Calculated properties

Compound  Symmetry  Theory  Remark  Result
calcium aluminum carbide CaAl₂C₂  P3̄m1  DFT-r2SCAN  -  unit cell volume (5 atoms) 64.80 Å³; volume per atom 12.96 Å³
Zr-Ni-Cu-Al compound ZrNiCuAl  P6₃mc  PET-OMat-S (machine-learned potential)  -  conventional cell volume 120.6 Å³; number of atoms in the cell 8
ordered Si₀.₅Sn₀.₅  P6₃mc  GFN1-xTB (tight binding)  -  unit cell volume (4 atoms) 110.1 Å³
Ru-Co-Al compound RuCoAl₂  P4/mmm  SevenNet-l3i5 (machine-learned potential)  -  cell volume 50.76 Å³; number of atoms in the cell 4
CaLaAu2Ge2  P-3m1  DFT-r2SCAN  -  cell volume V (6 atoms) 139.2 Å³; volume per atom 23.20 Å³
beryllium potassium fluoride BeK₂F₄  I4̄2m  SCAN  -  conventional cell volume (Z = 2) 237.1 Å³; volume per atom 16.94 Å³
In3Al2P5  Cm  DFT-PBEsol  -  unit cell volume (20 atoms) 466.4 Å³
MnP-type NiSi  Pnma  SevenNet-l3i5 (machine-learned potential)  -  volume of the conventional unit cell (Z = 4) 97.53 Å³; volume per atom 12.19 Å³
Cu₂PF  P4̄m2  DFT-PBE  -  unit cell volume (4 atoms) 58.87 Å³
SrMgHfTiO6  F-43m  SevenNet-0 (machine-learned potential)  -  unit cell volume (Z = 4) 511.6 Å³; volume per atom 12.79 Å³
Hg₃ZnSeSTe₂  Cm  DFT-PBEsol  -  unit cell volume (16 atoms) 461.2 Å³
TlHSe  P1̄  rVV10  -  unit cell volume (Z = 2) 157.7 Å³
Lu-Co compound LuCo  P2₁/m  DFT-r2SCAN  -  volume of the unit cell (Z = 2) 73.56 Å³
indium aluminum oxide InAlO₃  Cm  DFT-PBEsol  -  unit cell volume (Z = 4) 222.2 Å³
lanthanum scandium oxide LaScO₃  P6̄m2  DFT-r2SCAN  -  volume of the conventional unit cell (5 atoms) 93.20 Å³; volume per atom 18.64 Å³
PaHTeBr  R3m  r2SCAN+rVV10  -  unit cell volume (hexagonal axes) 298.6 Å³; number of formula units Z 3
calcium copper fluoride CaCuF₆  R3̄  DFT-PBEsol  -  volume of the conventional unit cell (hexagonal axes) 316.1 Å³; number of atoms in the cell 24; volume per atom 13.17 Å³
Sc6IrO12  R-3  DFT-PBEsol  -  cell volume V (hexagonal axes) 635.9 Å³; number of formula units Z 3
Sc-Ni-Cu-Ga compound ScNiCuGa  F4̄3m  DFT-PBE  -  cell volume V (Z = 4) 230.1 Å³
Ba₂Ga₂Al₂Se₃S₅  P1  DFT-r2SCAN  -  unit-cell volume 381.3 Å³; number of atoms in the cell 14; volume per atom 27.23 Å³
Lu-Mg-Rh compound LuMg₃Rh₄  R3̄m  DFT-r2SCAN  -  unit cell volume (hexagonal axes, 24 atoms) 377.0 Å³
angelellite (Fe4O3(AsO4)2)  P-1  r2SCAN+U  -  conventional cell volume 191.1 Å³; number of atoms in the cell 17
Co-Mn compound CoMn  P4/mmm  DFT-r2SCAN  -  conventional cell volume 24.15 Å³; number of atoms in the cell 2
cadmium mercury zinc telluride CdHg₂Zn₂Te₅  R3m  PET-OMAD-S (machine-learned potential)  -  unit cell volume (hexagonal axes) 955.8 Å³; number of atoms in the cell 30
AgNbO3  Pm-3m  SevenNet-l3i5 (machine-learned potential)  -  unit cell volume (5 atoms) 65.03 Å³
Sc₆CBi₂  Fm3̄m  DFT-r2SCAN  -  unit cell volume (Z = 4) 764.3 Å³
bismuth molybdenum oxide Bi₂MoO₅  P1  r2SCAN+rVV10  -  volume of the conventional unit cell (80 atoms) 1217 Å³
NaAg₂PCl₆  R3  r2SCAN+D3(BJ)  doubtful  volume of the unit cell (hexagonal axes) 844.6 Å³; number of formula units Z 3; volume per atom 28.15 Å³
titanium tungsten boride Ti₂WB₇  R3̄m  DFT-r2SCAN  -  cell volume V (hexagonal axes, Z = 6) 508.8 Å³
magnesium hafnium nitride MgHf₃N₄  R3̄m  DFT-r2SCAN  -  volume of the unit cell (hexagonal axes) 272.6 Å³; number of atoms in the cell 24; volume per atom 11.36 Å³
barium palladium oxide Ba₂PdO₃  Immm  DFT-PBEsol  -  cell volume 203.6 Å³; number of formula units Z 2
Ag2Ga2SSe3  P1  DFT-PBEsol  -  unit-cell volume 186.2 Å³; number of atoms in the cell 8